Computed values

[r²SCAN with HSE06 band edges] calcium hydroxide chloride in #186, Mn on the Ca site: transition level above valence band (+2/+1) = 1.18 eV, transition level below conduction band (+2/+1) = 5.71 eV, transition level above valence band (+1/0) = 2.15 eV, transition level below conduction band (+1/0) = 4.74 eV, transition level above valence band (0/-3) = 6.44 eV, transition level below conduction band (0/-3) = 0.45 eV
[r2SCAN meta-GGA] La6CoAu2 in P21/c: states at the Fermi level = 0.90 per eV per atom